First-principles data

| Crystal | Symmetry | Theory | Real permittivity ε′ at 633 nm | ε2 at 633 nm |
|---|---|---|---|---|
| Mg2ZrIr2 | Cmmm | r²SCAN | -0.52 | 27 |
| NbPt6Cu | P4/mmm | r²SCAN | 8.9 | 48 |
| NiZnSi | P4/nmm | r²SCAN | -4.5 | 12 |
| YSc2Rh3 | P4/mmm | r²SCAN | -4.5 | 11 |
| Hf2NiSn | P21/m | r²SCAN | -0.15 | 13 |
| PrRe4Si2 | Cmmm | r²SCAN | 10 | 12 |
| CuZn4Al | Fmmm | r²SCAN | -23 | 37 |
| NiAg3Al6 | Pnnm | r²SCAN | -7.9 | 32 |
| SrMg2Pd2Sn2 | R-3m | r²SCAN | -5.5 | 5.6 |
| Mg2MoIr5B2 | P4/mbm | r²SCAN | 8.2 | 20 |
| SrMo6Te6 | P-6 | r2SCAN+rVV10 | 16 | 11 |
| MgPdGa4 | Cmcm | r²SCAN | -14 | 37 |